GaAlO$_3$ (I4/mcm, tetragonal)
functional: SevenNet-0 (machine-learned potential)
conventional cell volume (20 atoms): 198.1 Å³

Li2O8IBr (I-4m2)
functional: DFT-PBEsol
conventional cell volume: 327.4 Å³
number of formula units Z: 2